r2SCAN gives Ba2Pd2Pb (space group Fdd2) a crystallographic density D_x of 7.94 g/cm³, a decomposition energy ΔE_d (compound minus competing phases) of 27 meV atom⁻¹, a cohesive energy of 3.70 eV atom⁻¹ and a total DOS at the Fermi energy of 0.08 per eV per atom.
Experiment gives SrTiO3 (isometric, Pm-3m) a density of 5.13 g/cm³ (single crystal). r2SCAN gives tetragonal SrTiO3 a crystallographic density D_x of 5.11 g/cm³, a decomposition energy ΔE_d (compound minus competing phases) of -47 meV atom⁻¹ and a cohesive energy of 6.45 eV atom⁻¹.
r²SCAN+rVV10 gives BaMg2SnGe (space group P4/nmm) a crystallographic density D_x of 4.77 g/cm³, a decomposition energy ΔE_d (compound minus competing phases) of 8 meV atom⁻¹, a cohesive energy of 3.25 eV atom⁻¹ and a total DOS at the Fermi energy of 0.15 per eV per atom.
r²SCAN+rVV10 gives CsHg2TlAs2 (space group P-3m1) a crystallographic density D_x of 8.00 g/cm³, a decomposition energy ΔE_d (compound minus competing phases) of 64 meV atom⁻¹, a cohesive energy of 2.01 eV atom⁻¹ and a total DOS at the Fermi energy of 0.03 per eV per atom.